Simulation summary

BaRhGe (P4/nmm)
functional: r2SCAN+rVV10
P(E_F): -47 %